Calculated properties

Calculations on KLuSe2 (P-3m1) with optB88-vdW yield a unit cell volume of 112.8 Å³ and a number of formula units Z of 1.

Calculations on Be3As2 (I-42d) with r²SCAN+rVV10 yield a conventional cell volume of 293.2 Å³ and a number of formula units Z of 4.

With PBEsol, we obtain for KIF2 (P63/mmc) a cell volume (Z = 2) of 204.5 Å³.

Calculations on Al2C3MgSi (P2_1/c) with HSEsol yield a cell volume of 318.4 Å³, a number of atoms in the cell of 28 and a volume per atom of 11.37 Å³.

With r²SCAN+rVV10, we obtain for P2Pb2Te5 (P-3m1) a unit cell volume of 261.9 Å³, a number of formula units Z of 1 and a volume per atom of 29.10 Å³.

Calculations on C20H17N3O3 (P1) with HSE06+D3 yield a unit cell volume (Z = 1) of 418.7 Å³.

Calculations on AlSe3TeTlZn (P1) with r²SCAN yield a cell volume V of 195.6 Å³ and a number of formula units Z of 1.

With SevenNet-l3i5 (machine-learned potential), we obtain for zinc blende molybdenum mononitride a cell volume V (8 atoms) of 102.2 Å³.